Computed values

Q: What does DFT-r2SCAN give for the V-Mo-Ru compound V₂MoRu₃ (space group P4/mmm)?
A: The optical reflectivity R at 450 nm is 63 %, the optical reflectivity R at 550 nm is 63 %, the optical reflectivity R at 633 nm is 64 % and the optical reflectivity R at 650 nm is 64 %.

Q: What does r²SCAN+rVV10 give for bismuth thorium telluride (BiTh₃Te₂) (space group P4/mmm)?
A: The density ρ is 11.09 g/cc, the signed distance to the hull of all other phases (positive above) is 14 meV per atom, the E_coh per atom is 5.52 eV per atom and the N(EF) is 0.50 per eV per atom.

Task: estimate the r²SCAN+rVV10 result for HfTeSe (space group C2/m).
Answer: Se rms displacement from equilibrium along a, ⟨u_a²⟩^(1/2), at 298 K 0.103 Å, u_rms(Se) along b at 298 K 0.085 Å and rms vibrational amplitude of selenium in the c direction at 298 K 0.093 Å

Task: estimate the r²SCAN+rVV10 with HSE06 band edges result for O_S in TlSbP₂S₆ (space group P2₁) (Wyck. 2a, frac. coords. 0.33 0.42 0.0) (remark: further charges may be stable).
Answer: (+/0) CTL above the VBM 0.13 eV and (+/0) CTL below the CBM 2.50 eV

Q: What does DFT-r2SCAN give for the Sr-Pt-Zn compound Sr₂Pt₂Zn (space group Immm)?
A: The electric field gradient Vzz at Sr is -6.03 ×10²¹ V/m², the electric field gradient asymmetry η at the strontium nucleus is 0.91, the magnitude of CQ(Sr) is 44.5 MHz, the highest nuclear quadrupole resonance frequency of strontium is 6.89 MHz, the electric field gradient Vzz at Zn is 9.08 ×10²¹ V/m² and the electric field gradient asymmetry η at the zinc nucleus is 0.70.

Q: What does DFT-r2SCAN give for yttrium palladium scandium selenide (YPdScSe₃) (space group Cmcm)?
A: The energy above the convex hull is 106 meV per atom, the E_coh per atom is 4.94 eV per atom and the density ρ is 6.28 g/cc.

Task: estimate the DFT-PBEsol result for the Co-Ni compound CoNi₄ (space group I4/m).
Answer: DOS near EF (about ±0.2 eV) 1.328 states/eV per atom, spin polarisation in the vicinity of the Fermi level -74.03 %, highest spin moment of any atom 1.703 μB, magnetocrystalline anisotropy energy (positive for an easy axis) -0.020 meV per atom, magnetocrystalline anisotropy constant K (K > 0 for an easy axis) -0.303 MJ/m³ and orbital magnetic moment μL of the most magnetic species 0.072 μB
In experiments on Co0.2Ni0.8 (alloy, Fm-3m), the magnetic anisotropy constant is -0.0004 MJ/m³ (293 K, K1; composition in %).

Task: estimate the r²SCAN+U result for MoSb4O12 (space group I4/mmm).
Answer: ⟨V_Bader⟩(Mo) 10.5 Å³, ⟨V_Bader⟩(Sb) 9.0 Å³ and ⟨V_Bader⟩(O) 13.8 Å³

Task: estimate the r²SCAN+rVV10 result for Pm-3m LiTl(110) on P3121 Se(10-10).
Answer: shortest interatomic distance across the interface 2.38 Å and dipole potential step across the interface -1.15 eV

Task: estimate the DFT-r2SCAN result for the Co-Au-Zn compound CoAu₅Zn₆ (space group C2/m).
Answer: density of states at the Fermi energy 0.21 per eV per atom

Q: What does DFT-r2SCAN give for the La-Ag-Ga compound La₂AgGa₇ (space group P4̄m2)?
A: The ρ × λ (worst axis) is 92.4 ×10⁻¹⁶ Ω m².

Task: estimate the r²SCAN+U result for CsFe₃(SeO₃)₂F₆ (space group P3̄m1).
Answer: electric field gradient Vzz at Cs 2.73 ×10²¹ V/m², electric field gradient asymmetry η at the cesium nucleus 0.00, magnitude of CQ(Cs) 0.226 MHz, highest nuclear quadrupole resonance frequency of cesium 0.048 MHz, electric field gradient Vzz at Se -34.4 ×10²¹ V/m² and electric field gradient asymmetry η at the selenium nucleus 0.00

Task: estimate the DFT-PBEsol result for the Hf-Au compound Hf₅Au (space group P4/mmm).
Answer: formation enthalpy -0.18 eV per atom

Q: What does r²SCAN+rVV10 give for Hg·NH₃ (space group Aem2)?
A: The Hg-5d N(EF) per eV per Hg atom is 0.001, the N-2p N(EF) per eV per N atom is 0.002 and the H-1s N(EF) per eV per H atom is 0.003.

Q: What does r²SCAN+D3(BJ) give for NbMoSe3Te (space group P3m1)?
A: The lowest optical phonon frequency at Γ (imaginary shown as negative) is 23.45 1/cm.

Q: What does DFT-r2SCAN give for the Ca-Ag-Au-Zn compound Ca₂AgAu₂Zn (space group Ibam)?
A: The electric field gradient Vzz at Zn is 1.31 ×10²¹ V/m², the electric field gradient asymmetry η at the zinc nucleus is 0.85, the magnitude of CQ(Zn) is 3.85 MHz and the highest nuclear quadrupole resonance frequency of zinc is 1.04 MHz.

Task: estimate the DFT-r2SCAN result for Bi2Ti2O7 (space group Ima2).
Answer: energy above the convex hull 18 meV per atom, E_coh per atom 5.49 eV per atom, density ρ 7.25 g/cc and formation energy with SOC -2.329 eV per atom

Q: What does DFT-r2SCAN give for Nb4WMo (space group Cmmm)?
A: The formation enthalpy is -0.06 eV per atom.

Q: What does DFT-r2SCAN give for the XPS Ru 3d signal of barium indium ruthenium oxide (Ba₂InRuO₆) (space group P3̄m1) (reference: ruthenium, in space group 194)?
A: The initial-state term of the binding energy shift ΔEB is 1.31 eV.

Task: estimate the DFT-r2SCAN result for vanadium silicide (V₅Si₃) (space group I4/mcm).
Answer: dω/dP of the highest-frequency phonon 4.9 cm-1/GPa, Grüneisen parameter γi of the highest-wavenumber mode 1.83, min. Grüneisen γ (modes ≥ 50 cm-1) 0.7 and B0 207 GPa

Q: What does DFT-r2SCAN give for an In₃Al₂PAs₄(100) slab (space group Imm2) (film thickness 4.1 Å)?
A: The surface energy γ is 0.57 J/m^2.

Task: estimate the r²SCAN+rVV10 result for C6H8CdN10O4 (space group C2/c).
Answer: nitrogen 2p occupation number per atom 3.4, normalized first moment of the occupied N 2p projected density of states about the VBM -4.78 eV, hydrogen 1s occupation number per atom 0.6 and normalized first moment of the occupied H 1s projected density of states about the VBM -6.64 eV

Task: estimate the r²SCAN+rVV10 with HSE06 band edges result for Be_Al in aluminum selenide (Al₂Se₃) (space group Cc) (Wyck. 4a, frac. coords. 0 0.08 0) (remark: further charges may be stable).
Answer: E_ZPL (electron capture, initial charge 0) 2.09 eV, Franck-Condon shift dFC for capture of an electron by a center of charge 0 0.34 eV, mean phonon energy Eph for capture of an electron by the 0 charge state 44 meV, lower bound to the Huang-Rhys S factor for electron capture at a centre in charge state 0 7.7, classical ΔEb for nonradiative electron capture at charge 0 2.24 eV and free-to-bound emission peak (radiative electron capture, initial q = 0) 1.75 eV

Q: What does DFT-r2SCAN give for La2Au4ZnGe3 (space group P-4m2)?
A: The La-5d N(EF) per eV per La atom is 0.66, the La-4f N(EF) per eV per La atom is 0.11, the Au-5d N(EF) per eV per Au atom is 0.094, the Zn-3d N(EF) per eV per Zn atom is 0.007, the Ge-4s N(EF) per eV per Ge atom is 0.034 and the Ge-4p N(EF) per eV per Ge atom is 0.31.